compound  space group  method  result
Fr2AgCmBr6  No. 225  r2SCAN+rVV10  per-atom electron population of the occupied Ag(4d) states 9.9; barycentre of the filled part of the Ag 4d band referenced to the valence band edge Ev -2.12 eV; Cm 6d orbital occupancy per atom 1.8; Cm 5f orbital occupancy per atom 7.2; centroid of the occupied Cm 5f PDOS (VBM set to zero) -2.33 eV; per-atom electron population of the occupied Br(4p) states 5.5
PaGdBa2O6  No. 225  DFT-r2SCAN  per-atom electron population of the occupied Ba(5p) states 5.9; barycentre of the filled part of the Ba 5p band referenced to the valence band edge Ev -12.02 eV; per-atom electron population of the occupied Gd(5d) states 1.3; barycentre of the filled part of the Gd 5d band referenced to the valence band edge Ev -2.64 eV; per-atom electron population of the occupied Gd(4f) states 7.1; barycentre of the filled part of the Gd 4f band referenced to the valence band edge Ev -1.87 eV